Computed values

Formula & Space group & Functional & Remark & E$_{form}$ [eV/atom] & lab value \\
\hline
Sc$_{2}$Rh$_{4}$Ga$_{3}$ & C2/m & DFT (r2SCAN) & - & -0.87 & - \\
WIn$_{2}$PO$_{8}$ & Cmmm & DFT (PBEsol) & - & -1.77 & - \\
Nb$_{3}$Mo$_{2}$Ru$_{5}$ & P4/mmm & hybrid DFT (HSE06) & doubtful: it includes the strain energy of another functional's geometry & -0.08 & - \\
wurtzite gallium mononitride & - & DFT (r2SCAN) & - & -0.64 & formation enthalpy = -37.7 kcal/mol, or -0.817 eV/atom (N2 equilibrium pressure) \\